Calculated properties

compound	symmetry	method	remark	result
RhSnS	P21/c	HSE06 + SOC	-	S (undoped, third-best conducting axis, 300 K) 639 μV K⁻¹; S (undoped, third-best conducting axis, 600 K) 308 μV K⁻¹; S (undoped, third-best conducting axis, 900 K) 263 μV K⁻¹
RuMo₂Se₄	No. 2	r2SCAN + SOC	The undoped crystal's own electrons and holes change the coefficient by 10 μV/K or more up to 10¹⁸ per cm³ at 600 K and up to 10¹⁹ at 900 K, and the second set's often at heavier doping and lower temperature too. Those values, of which some even have their sign reversed, hang on the gap, and on giving electrons and holes the same relaxation time. r2SCAN usually makes a gap too narrow. HSE06 gives these bands a gap of 0.85 eV	thermoelectric power of the undoped crystal at 300 K -79 μV K⁻¹; thermoelectric power of the undoped crystal at 600 K -40 μV K⁻¹; thermoelectric power of the undoped crystal at 900 K -30 μV K⁻¹
Cu₂CdGeSe₂S₂	No. 42	r2SCAN + SOC	The undoped crystal's own electrons and holes change the coefficient by 10 μV/K or more up to 10¹⁸ per cm³ at 600 K and up to 10¹⁹ at 900 K, and the second set's often at heavier doping and lower temperature too. Those values, of which some even have their sign reversed, hang on the gap, and on giving electrons and holes the same relaxation time. r2SCAN usually makes a gap too narrow. HSE06 gives these bands a gap of 1.19 eV	intrinsic Seebeck coefficient along the a axis at 300 K -466 μV K⁻¹; intrinsic Seebeck coefficient along the a axis at 600 K -222 μV K⁻¹; intrinsic Seebeck coefficient along the a axis at 900 K -140 μV K⁻¹; intrinsic Sbb(300 K) -687 μV K⁻¹; intrinsic Sbb(600 K) -303 μV K⁻¹; intrinsic Sbb(900 K) -192 μV K⁻¹
YWB₄	No. 55	HSE06 + SOC	-	thermoelectric power of the undoped crystal at 300 K 31 μV K⁻¹; thermoelectric power of the undoped crystal at 600 K -22 μV K⁻¹; thermoelectric power of the undoped crystal at 900 K -50 μV K⁻¹
CaAs₂	No. 11	r2SCAN + SOC	The undoped crystal's own electrons and holes change the coefficient by 10 μV/K or more up to 10¹⁹ per cm³ at 300 K, up to 10¹⁹ at 600 K and up to 10²⁰ at 900 K, and the second set's often at heavier doping and lower temperature too. Those values, of which some even have their sign reversed, hang on the overlap, and on giving electrons and holes the same relaxation time. r2SCAN can close a real gap	intrinsic thermopower along the most conductive direction at 600 K -67 μV K⁻¹; intrinsic thermopower along the most conductive direction at 900 K -89 μV K⁻¹; Seebeck coeff. (intrinsic, 2nd most conductive direction, 600 K) 66 μV K⁻¹; Seebeck coeff. (intrinsic, 2nd most conductive direction, 900 K) 60 μV K⁻¹
molybdenite (MoS₂)	No. 194	r2SCAN + SOC	The undoped crystal's own electrons and holes change the coefficient by 10 μV/K or more up to 10¹⁸ per cm³ at 900 K, and the second set's often at heavier doping and lower temperature too. Those values hang on the gap, and on giving electrons and holes the same relaxation time. r2SCAN usually makes a gap too narrow. HSE06 gives these bands a gap of 1.46 eV	thermoelectric power of the undoped crystal at 900 K -45 μV K⁻¹
Sr₂CaAl₂As₄	No. 12	HSE06 + SOC	-	intrinsic thermopower along the most conductive direction at 600 K -630 μV K⁻¹; intrinsic thermopower along the most conductive direction at 900 K -451 μV K⁻¹; Seebeck coeff. (intrinsic, 2nd most conductive direction, 600 K) 406 μV K⁻¹; Seebeck coeff. (intrinsic, 2nd most conductive direction, 900 K) 330 μV K⁻¹; S (undoped, third-best conducting axis, 600 K) 218 μV K⁻¹; S (undoped, third-best conducting axis, 900 K) 177 μV K⁻¹
AgCdInSe₃	No. 8	r2SCAN + SOC	The undoped crystal's own electrons and holes change the coefficient by 10 μV/K or more up to 10¹⁸ per cm³ at 300 K, up to 10¹⁹ at 600 K and up to 10²⁰ at 900 K, and the second set's often at heavier doping and lower temperature too. Those values, of which some even have their sign reversed, hang on the gap, and on giving electrons and holes the same relaxation time. r2SCAN usually makes a gap too narrow. HSE06 gives these bands a gap of 0.71 eV	S (undoped, third-best conducting axis, 300 K) -346 μV K⁻¹; S (undoped, third-best conducting axis, 600 K) -213 μV K⁻¹; S (undoped, third-best conducting axis, 900 K) -181 μV K⁻¹